DFT results

| Formula | Symmetry | Functional | Result |
|---|---|---|---|
| CuAl | Pm-3m, no. 221 | PET-MAD-S 1.6 (machine-learned potential) | unit-cell volume 25.88 Å³; number of formula units Z 1; volume per atom 12.94 Å³ |
| Pb5S3Te2 | C2/m, no. 12 | GGA-PBEsol | unit-cell volume 571.7 Å³; number of formula units Z 2 |
| La2OsI2 | P-3m1, no. 164 | r2SCAN+rVV10 | unit-cell volume 173.3 Å³; number of formula units Z 1 |
| Mg6CdZnO8 | Cmmm, no. 65 | revPBE+D3 | unit-cell volume (32 atoms) 327.3 Å³ |
| K6LaIrTa6O21 | R-3 | r2SCANh | unit-cell volume (hexagonal axes, Z = 3) 1324 Å³ |
| Cs2SF6 | Pc | r²SCAN | unit-cell volume (18 atoms) 385.2 Å³; volume per atom 21.40 Å³ |
| orthorhombic YFeO3 | Pnma, no. 62 | HSE06 | unit-cell volume 224.0 Å³; number of formula units Z 4 |
| ZnSnBi2 | I-42d | r²SCAN | unit-cell volume (16 atoms) 555.2 Å³ |
| MgTi2Zr | P4mm, no. 99 | LDA | unit-cell volume 75.18 Å³; number of formula units Z 1 |
| monoclinic As2Se3 | P21/c, no. 14 | r2SCAN+rVV10 | unit-cell volume (20 atoms) 523.0 Å³ |
| pyrite-type OsTe2 | - | HSE06 | unit-cell volume 261.8 Å³; number of formula units Z 4 |
| CoRu3 | P63/mmc, no. 194 | r²SCAN | unit-cell volume (8 atoms) 102.2 Å³; volume per atom 12.77 Å³ |
| triclinic RbNbO3 | - | r²SCAN | unit-cell volume (Z = 4) 349.4 Å³ |
| Sc4AlGaN6 | P4/nmm, no. 129 | PET-OMAD-S (machine-learned potential) | unit-cell volume 251.9 Å³; number of atoms in the cell 24 |
| Hf3BN5 | Pbam | r²SCAN | unit-cell volume (72 atoms) 825.8 Å³ |
| TiAu2 | I4/mmm, no. 139 | B3LYP | unit-cell volume (Z = 2) 107.6 Å³ |
| TiNb3O6 | R-3, no. 148 | r2SCAN+U+rVV10 | unit-cell volume (hexagonal axes, Z = 6) 780.0 Å³; volume per atom 13.00 Å³ |
| NaAlTe2 | P-3m1 | GGA-PBEsol | unit-cell volume (Z = 1) 106.0 Å³ |
| Ca3YLu2Ir6 | Cmmm, no. 65 | PET-OMat-S (machine-learned potential) | unit-cell volume (24 atoms) 471.2 Å³ |
| IrIn2 | I4/mcm, no. 140 | mBEEF | unit-cell volume 237.8 Å³; number of formula units Z 4; volume per atom 19.81 Å³ |
| cubic TlMnCl3 | - | HSE06 | unit-cell volume (5 atoms) 128.9 Å³; volume per atom 25.78 Å³ |
| CsBrF2 | R-3m | r²SCAN | unit-cell volume (hexagonal axes) 283.7 Å³; number of atoms in the cell 12 |
| Cs2PdH2 | I4/mmm | GGA-PBEsol | unit-cell volume 255.2 Å³; number of atoms in the cell 10; volume per atom 25.52 Å³ |
| SrZrO3 | Amm2, no. 38 | MACE-MPA-0 (machine-learned potential) | unit-cell volume (Z = 2) 148.8 Å³ |